LDA predicts that SeO₂ (#19) has a unit-cell volume of 158.0 Å³ and a number of formula units Z of 4.
PBEsol gives SnSi₄C (#44) a unit-cell volume (Z = 2) of 219.5 Å³.
MACE-MPA-0 (machine-learned potential) predicts that Y₄Sb₂O (#139) has a unit-cell volume (14 atoms) of 341.0 Å³ and a volume per atom of 24.36 Å³.
PBEsol predicts that Mg₂Cu₂Si₃ (#12) has a unit-cell volume of 210.3 Å³ and a number of formula units Z of 2.